DFT results

Calculations on electrons in Pb2O(OH)I in C2/m with HSE06+SOC yield a thermopower at 600 K for a doping level of 1e+18 cm⁻³ of -575 μV K⁻¹, a thermopower at 600 K for a doping level of 1e+19 cm⁻³ of -378 μV K⁻¹, a thermopower at 600 K for a doping level of 1e+20 cm⁻³ of -199 μV K⁻¹ and a thermopower at 600 K for a doping level of 1e+21 cm⁻³ of -76 μV K⁻¹.

Calculations on Rb2BiNpSe4 in P2/m with r²SCAN+rVV10 yield a m_h* along b of 6.7 m_0 and a hole mass 11° off the c-axis of 38 m_0.

With r²SCAN, we obtain for Bi5In2O12 in C2/m, #12 an In 5p PDOS per atom integrated over occupied states of 0.7, a normalized first moment of the occupied In 5p projected density of states about E_F of -3.63 eV, an O 2p PDOS per atom integrated over occupied states of 4.9 and a normalized first moment of the occupied O 2p projected density of states about E_F of -2.63 eV.

With r²SCAN, we obtain for ordered ZnS0.75Se0.25 in Cm, #8 a lowest optical-branch frequency at the BZ center (negative for an imaginary mode) of 64.36 cm-1, a ⟨ε_∞⟩ of 5.606 and a directionally averaged long-wavelength refractive index of 2.368.